Calculated properties

Task: estimate the DFT (r2SCAN) result for Ga2SiO4F2 [Pnma].
Answer: rms displacement at 298 K (Ga, a) 0.060 Å, rms displacement at 298 K (Ga, b) 0.058 Å, rms displacement at 298 K (Ga, c) 0.063 Å, rms displacement at 298 K (Si, a) 0.054 Å, rms displacement at 298 K (Si, b) 0.055 Å and rms displacement at 298 K (Si, c) 0.053 Å

Q: What does r²SCAN+U give for CoVO4 [Cmcm, orthorhombic]?
A: The rms displacement at 298 K (Co, a) is 0.054 Å, the rms displacement at 298 K (Co, b) is 0.058 Å, the rms displacement at 298 K (Co, c) is 0.053 Å, the rms displacement at 298 K (V, a) is 0.054 Å, the rms displacement at 298 K (V, b) is 0.056 Å and the rms displacement at 298 K (V, c) is 0.064 Å.

Task: estimate the r²SCAN+rVV10 result for Ba4Te3S [Pmmm].
Answer: rms displacement at 298 K (Ba, a) 0.113 Å, rms displacement at 298 K (Ba, b) 0.130 Å, rms displacement at 298 K (Ba, c) 0.112 Å, rms displacement at 298 K (Te, a) 0.111 Å, rms displacement at 298 K (Te, b) 0.109 Å and rms displacement at 298 K (Te, c) 0.110 Å

Q: What does DFT (r2SCAN) give for Ti4GeN3 [P63/mmc, hexagonal]?
A: The rms displacement at 298 K (Ti, c) is 0.057 Å, the rms displacement at 298 K (Ti, perpendicular to c) is 0.057 Å, the rms displacement at 298 K (Ge, c) is 0.054 Å, the rms displacement at 298 K (Ge, perpendicular to c) is 0.091 Å, the rms displacement at 298 K (N, c) is 0.060 Å and the rms displacement at 298 K (N, perpendicular to c) is 0.058 Å.

Task: estimate the DFT (r2SCAN) result for YCuSeS [P3m1, trigonal].
Answer: rms displacement at 298 K (S, c) 0.084 Å and rms displacement at 298 K (S, perpendicular to c) 0.095 Å

Q: What does r²SCAN+rVV10 give for CaMn2Sb2 [P-3m1]?
A: The rms displacement at 298 K (Ca, c) is 0.108 Å, the rms displacement at 298 K (Ca, perpendicular to c) is 0.111 Å, the rms displacement at 298 K (Mn, c) is 0.105 Å, the rms displacement at 298 K (Mn, perpendicular to c) is 0.110 Å, the rms displacement at 298 K (Sb, c) is 0.097 Å and the rms displacement at 298 K (Sb, perpendicular to c) is 0.099 Å.

Q: What does r²SCAN+rVV10 give for CsSm2CuSe4 [Cmcm, orthorhombic]?
A: The rms displacement at 298 K (Cs, a) is 0.111 Å, the rms displacement at 298 K (Cs, b) is 0.107 Å, the rms displacement at 298 K (Cs, c) is 0.130 Å, the rms displacement at 298 K (Sm, a) is 0.089 Å, the rms displacement at 298 K (Sm, b) is 0.096 Å and the rms displacement at 298 K (Sm, c) is 0.096 Å.

Q: What does DFT (r2SCAN) give for Ba3In2MoO9 [Immm]?
A: The rms displacement at 298 K (Ba, a) is 0.085 Å, the rms displacement at 298 K (Ba, b) is 0.084 Å, the rms displacement at 298 K (Ba, c) is 0.085 Å, the rms displacement at 298 K (In, a) is 0.060 Å, the rms displacement at 298 K (In, b) is 0.061 Å and the rms displacement at 298 K (In, c) is 0.060 Å.

Q: What does DFT (r2SCAN) give for SrMg2Pd [Cmcm, orthorhombic]?
A: The rms displacement at 298 K (Sr, a) is 0.119 Å, the rms displacement at 298 K (Sr, b) is 0.109 Å, the rms displacement at 298 K (Sr, c) is 0.125 Å, the rms displacement at 298 K (Mg, a) is 0.115 Å, the rms displacement at 298 K (Mg, b) is 0.131 Å and the rms displacement at 298 K (Mg, c) is 0.112 Å.

Q: What does DFT (r2SCAN) give for orthorhombic lithium gallium selenide?
A: The rms displacement at 298 K (Se, a) is 0.117 Å, the rms displacement at 298 K (Se, b) is 0.112 Å and the rms displacement at 298 K (Se, c) is 0.112 Å.

Q: What does r²SCAN+U give for V2SiO4 [Pnma, orthorhombic]?
A: The rms displacement at 298 K (V, a) is 0.067 Å, the rms displacement at 298 K (V, b) is 0.066 Å, the rms displacement at 298 K (V, c) is 0.063 Å, the rms displacement at 298 K (Si, a) is 0.064 Å, the rms displacement at 298 K (Si, b) is 0.063 Å and the rms displacement at 298 K (Si, c) is 0.055 Å.

Task: estimate the DFT (r2SCAN) result for La2HfO5 [C2/c, monoclinic].
Answer: rms displacement at 298 K (O, a) 0.092 Å, rms displacement at 298 K (O, b) 0.087 Å and rms displacement at 298 K (O, c) 0.086 Å

Task: estimate the DFT (r2SCAN) result for BaBiO2Cl [Cmcm, orthorhombic].
Answer: rms displacement at 298 K (Ba, a) 0.099 Å, rms displacement at 298 K (Ba, b) 0.105 Å, rms displacement at 298 K (Ba, c) 0.097 Å, rms displacement at 298 K (Bi, a) 0.100 Å, rms displacement at 298 K (Bi, b) 0.098 Å and rms displacement at 298 K (Bi, c) 0.083 Å

Task: estimate the DFT (r2SCAN) result for CaPdPt2O6 [Cmmm, orthorhombic].
Answer: rms displacement at 298 K (Pt, a) 0.048 Å, rms displacement at 298 K (Pt, b) 0.054 Å, rms displacement at 298 K (Pt, c) 0.051 Å, rms displacement at 298 K (O, a) 0.066 Å, rms displacement at 298 K (O, b) 0.067 Å and rms displacement at 298 K (O, c) 0.072 Å

Task: estimate the DFT (r2SCAN) result for alumina [C2/m, monoclinic].
Answer: rms displacement at 298 K (Al, a) 0.056 Å, rms displacement at 298 K (Al, b) 0.055 Å, rms displacement at 298 K (Al, c) 0.058 Å, rms displacement at 298 K (O, a) 0.061 Å, rms displacement at 298 K (O, b) 0.061 Å and rms displacement at 298 K (O, c) 0.062 Å

Task: estimate the r²SCAN+U result for Nd2NiMnO6 [P21/c, monoclinic].
Answer: rms displacement at 298 K (Nd, a) 0.068 Å, rms displacement at 298 K (Nd, b) 0.069 Å, rms displacement at 298 K (Nd, c) 0.065 Å, rms displacement at 298 K (Ni, a) 0.060 Å, rms displacement at 298 K (Ni, b) 0.061 Å and rms displacement at 298 K (Ni, c) 0.059 Å

Q: What does r²SCAN+U give for Ba2CaCuMn2F14 [C2/c]?
A: The rms displacement at 298 K (Cu, a) is 0.102 Å, the rms displacement at 298 K (Cu, b) is 0.089 Å, the rms displacement at 298 K (Cu, c) is 0.083 Å, the rms displacement at 298 K (Mn, a) is 0.086 Å, the rms displacement at 298 K (Mn, b) is 0.083 Å and the rms displacement at 298 K (Mn, c) is 0.086 Å.

Task: estimate the DFT (r2SCAN) result for SrAlTaO5 [C2/c].
Answer: rms displacement at 298 K (Sr, a) 0.105 Å, rms displacement at 298 K (Sr, b) 0.066 Å, rms displacement at 298 K (Sr, c) 0.142 Å, rms displacement at 298 K (Al, a) 0.064 Å, rms displacement at 298 K (Al, b) 0.061 Å and rms displacement at 298 K (Al, c) 0.072 Å

Q: What does r²SCAN+rVV10 give for Rb3Rh2Br9 [P63/mmc, hexagonal]?
A: The rms displacement at 298 K (Rb, c) is 0.191 Å, the rms displacement at 298 K (Rb, perpendicular to c) is 0.177 Å, the rms displacement at 298 K (Rh, c) is 0.138 Å, the rms displacement at 298 K (Rh, perpendicular to c) is 0.118 Å, the rms displacement at 298 K (Br, c) is 0.167 Å and the rms displacement at 298 K (Br, perpendicular to c) is 0.154 Å.

Q: What does DFT (r2SCAN) give for ZnBeS2 [Cm]?
A: The rms displacement at 298 K (S, a) is 0.080 Å, the rms displacement at 298 K (S, b) is 0.080 Å and the rms displacement at 298 K (S, c) is 0.079 Å.

Task: estimate the DFT (r2SCAN) result for Ba3PdAl10O20 [C2/m].
Answer: rms displacement at 298 K (Ba, a) 0.082 Å, rms displacement at 298 K (Ba, b) 0.097 Å, rms displacement at 298 K (Ba, c) 0.098 Å, rms displacement at 298 K (Pd, a) 0.058 Å, rms displacement at 298 K (Pd, b) 0.052 Å and rms displacement at 298 K (Pd, c) 0.047 Å

Q: What does DFT (r2SCAN) give for Ag2Mg3F8 [C2/m, monoclinic]?
A: The rms displacement at 298 K (F, a) is 0.124 Å, the rms displacement at 298 K (F, b) is 0.115 Å and the rms displacement at 298 K (F, c) is 0.117 Å.

Task: estimate the r²SCAN+rVV10 result for tsumoite (bismuth monotelluride).
Answer: rms displacement at 298 K (Bi, c) 0.137 Å, rms displacement at 298 K (Bi, perpendicular to c) 0.114 Å, rms displacement at 298 K (Te, c) 0.115 Å and rms displacement at 298 K (Te, perpendicular to c) 0.103 Å

Task: estimate the DFT (r2SCAN) result for magnesium tungstate [Pbcn, orthorhombic].
Answer: rms displacement at 298 K (Mg, a) 0.084 Å, rms displacement at 298 K (Mg, b) 0.082 Å, rms displacement at 298 K (Mg, c) 0.072 Å, rms displacement at 298 K (W, a) 0.058 Å, rms displacement at 298 K (W, b) 0.058 Å and rms displacement at 298 K (W, c) 0.054 Å

Task: estimate the DFT (r2SCAN) result for CaGeWO6 [P-31c, trigonal].
Answer: rms displacement at 298 K (O, c) 0.090 Å and rms displacement at 298 K (O, perpendicular to c) 0.085 Å

Q: What does DFT (r2SCAN) give for SrCoOSe [P63mc]?
A: The rms displacement at 298 K (Sr, c) is 0.108 Å, the rms displacement at 298 K (Sr, perpendicular to c) is 0.090 Å, the rms displacement at 298 K (Co, c) is 0.095 Å, the rms displacement at 298 K (Co, perpendicular to c) is 0.097 Å, the rms displacement at 298 K (O, c) is 0.097 Å and the rms displacement at 298 K (O, perpendicular to c) is 0.101 Å.

Q: What does DFT (r2SCAN) give for K2Zr(BO3)2 [R-3m]?
A: The rms displacement at 298 K (O, c) is 0.131 Å and the rms displacement at 298 K (O, perpendicular to c) is 0.088 Å.

Q: What does DFT (r2SCAN) give for CaGa2Se2S2 [Cccm, orthorhombic]?
A: The rms displacement at 298 K (Ca, a) is 0.154 Å, the rms displacement at 298 K (Ca, b) is 0.156 Å, the rms displacement at 298 K (Ca, c) is 0.115 Å, the rms displacement at 298 K (Ga, a) is 0.083 Å, the rms displacement at 298 K (Ga, b) is 0.115 Å and the rms displacement at 298 K (Ga, c) is 0.115 Å.

Q: What does DFT (r2SCAN) give for Gd2O2Te [I4/mmm]?
A: The rms displacement at 298 K (Gd, c) is 0.079 Å, the rms displacement at 298 K (Gd, perpendicular to c) is 0.073 Å, the rms displacement at 298 K (O, c) is 0.093 Å, the rms displacement at 298 K (O, perpendicular to c) is 0.075 Å, the rms displacement at 298 K (Te, c) is 0.094 Å and the rms displacement at 298 K (Te, perpendicular to c) is 0.118 Å.

Task: estimate the DFT (r2SCAN) result for TbMoO4F [P21/c].
Answer: rms displacement at 298 K (O, a) 0.108 Å, rms displacement at 298 K (O, b) 0.104 Å, rms displacement at 298 K (O, c) 0.104 Å, rms displacement at 298 K (F, a) 0.112 Å, rms displacement at 298 K (F, b) 0.099 Å and rms displacement at 298 K (F, c) 0.096 Å

Q: What does r²SCAN+rVV10 give for MgMnIn4Se8 [R3m, rhombohedral]?
A: The rms displacement at 298 K (Se, c) is 0.110 Å and the rms displacement at 298 K (Se, perpendicular to c) is 0.117 Å.

Q: What does DFT (r2SCAN) give for La5B4N9 [Pbcm]?
A: The rms displacement at 298 K (N, a) is 0.078 Å, the rms displacement at 298 K (N, b) is 0.089 Å and the rms displacement at 298 K (N, c) is 0.095 Å.